[r2SCAN] hcp cobalt metal, temperature: 600 K (remark: metallic, and in good metals electrons carry most of the heat; the lattice part leaves out scattering by electrons, so may be too high): lattice thermal conductivity (kL) = 9.0 W/m-K, κ_lat without phonon-isotope scattering = 9.0 W/m-K, κL at 100 nm grain size = 8.0 W/m-K, lattice contribution to the thermal diffusivity = 2.3 mm²/s, constant-volume heat capacity = 3.82 MJ/(m³ K), anharmonic phonon linewidth as a percentage of phonon frequency (weighted by heat capacity) = 3.0
[r2SCAN+rVV10] Sc2S3 [P-3m1], at 300 K: κL along a = 9.7 W/m-K, lattice thermal conductivity along the b axis = 9.7 W/m-K, κL,c = 1.8 W/m-K
[r2SCAN] Hf2N2S [Immm, #71], temperature: 600 K: κL along a = 9.2 W/m-K, lattice thermal conductivity along the b axis = 8.9 W/m-K, κL,c = 3.9 W/m-K
[r2SCAN+U] MgMn(CO3)2 [R-3, #148], temperature: 300 K: lattice thermal conductivity (kL) = 8.5 W/m-K, κ_lat without phonon-isotope scattering = 8.6 W/m-K, κL at 100 nm grain size = 6.5 W/m-K, lattice contribution to the thermal diffusivity = 3.3 mm²/s, constant-volume heat capacity = 2.60 MJ/(m³ K), anharmonic phonon linewidth as a percentage of phonon frequency (weighted by heat capacity) = 1.4
[r2SCAN] HoBi2O4Br [P4/mmm, #123], temperature: 300 K: κL along a = 9.5 W/m-K, lattice thermal conductivity along the b axis = 9.5 W/m-K, κL,c = 1.4 W/m-K
[r2SCAN] Ca4TiN4 [P-1], at 300 K: lattice thermal conductivity (kL) = 4.7 W/m-K, κ_lat without phonon-isotope scattering = 4.7 W/m-K, κL at 100 nm grain size = 3.5 W/m-K, lattice contribution to the thermal diffusivity = 2.2 mm²/s, constant-volume heat capacity = 2.13 MJ/(m³ K), anharmonic phonon linewidth as a percentage of phonon frequency (weighted by heat capacity) = 2.0
[r2SCAN] La2(SeO3)3 [Pnma], at 300 K: κL along a = 1.1 W/m-K, lattice thermal conductivity along the b axis = 0.88 W/m-K, κL,c = 1.2 W/m-K
[r2SCAN+rVV10] Ba2MnSe3 [Pnma], at 600 K: κL along a = 0.85 W/m-K, lattice thermal conductivity along the b axis = 1.3 W/m-K, κL,c = 0.77 W/m-K
[r2SCAN+rVV10] chalcopyrite In0.5Al0.5As, temperature: 300 K: lattice thermal conductivity (kL) = 19 W/m-K, κ_lat without phonon-isotope scattering = 19 W/m-K, κL at 100 nm grain size = 6.4 W/m-K, lattice contribution to the thermal diffusivity = 13 mm²/s, constant-volume heat capacity = 1.51 MJ/(m³ K), anharmonic phonon linewidth as a percentage of phonon frequency (weighted by heat capacity) = 0.42
[r2SCAN] α-Y2Si2O7 [P-1], at 600 K: κL along a = 1.6 W/m-K, lattice thermal conductivity along the b axis = 1.5 W/m-K, κL,c = 1.4 W/m-K
[r2SCAN] SrCaGe [Pnma, #62], temperature: 600 K: lattice thermal conductivity (kL) = 0.94 W/m-K, κ_lat without phonon-isotope scattering = 0.95 W/m-K, κL at 100 nm grain size = 0.83 W/m-K, lattice contribution to the thermal diffusivity = 0.70 mm²/s, constant-volume heat capacity = 1.35 MJ/(m³ K), anharmonic phonon linewidth as a percentage of phonon frequency (weighted by heat capacity) = 3.5
[r2SCAN+U] double perovskite Mn2FeSbO6, temperature: 300 K: lattice thermal conductivity (kL) = 3.3 W/m-K, κ_lat without phonon-isotope scattering = 3.3 W/m-K, κL at 100 nm grain size = 2.7 W/m-K, lattice contribution to the thermal diffusivity = 1.1 mm²/s, constant-volume heat capacity = 3.01 MJ/(m³ K), anharmonic phonon linewidth as a percentage of phonon frequency (weighted by heat capacity) = 3.2